Simulation summary

crystal	space group	system	method	remark	result
monoclinic Cu₂CdGeSe₃S	Cm	H interstitial, in the growth that favours it most	r2SCAN with HSE06 band edges	further charges may be stable	formation energy E_f of the defect with charge +1 for a Fermi level at the top of the valence band 0.97 eV; formation energy E_f of the defect with charge -1 for a Fermi level at the top of the valence band 2.82 eV
SrZnGa	P-6m2	-	r²SCAN	-	E_form -0.4 eV per atom
hexagonal LaCu₂	P6/mmm	-	r²SCAN	-	mean coefficient of linear thermal expansion at 100 K 9.5 10⁻⁶/K; mean coefficient of linear thermal expansion at 200 K 11.7 10⁻⁶/K; mean coefficient of linear thermal expansion at 300 K 12.2 10⁻⁶/K; mean coefficient of linear thermal expansion at 400 K 12.4 10⁻⁶/K; mean coefficient of linear thermal expansion at 500 K 12.6 10⁻⁶/K; mean coefficient of linear thermal expansion at 700 K 12.7 10⁻⁶/K
tetragonal Ti₃PtZn₂	P4mm	-	r2SCAN+SOC	-	magnetocrystalline anisotropy energy per unit volume 0.11 MJ/m³; anisotropy energy E_ani 0.065 meV per magnetic atom